Compound & Symmetry & Functional & Remark & Result \\
\hline
ordered AlSb$_{0.5}$P$_{0.5}$ & I$\bar{4}$2d & HSE12s & doubtful: it includes the strain energy of another functional's geometry & excess enthalpy over a mechanical mixture of P42/mnm AlP and P42/mnm AlSb 76.81 meV/atom \\
AgAu$_{2}$Ge$_{2}$Ni$_{3}$ & Amm2 & DFT-PBEsol & - & ΔH$_{f}$ -0.02 eV per atom \\
Ti10PdSb5 & I422 & DFT (r2SCAN) & - & shear modulus 67.2 GPa; Young's modulus 172 GPa; ν 0.28; calculated density 6.84 g/cc; bulk modulus −V(∂P/∂V) 131 GPa; universal anisotropy index A^U 0.31 \\
CsCuS$_{2}$SeTi & C222$_{1}$ & r2SCAN+rVV10 & - & calculated density 4.03 g/cc; formation energy ΔE$_{cp}$ relative to the most competing phases 19 meV/atom; cohesive energy per atom 4.38 eV per atom \\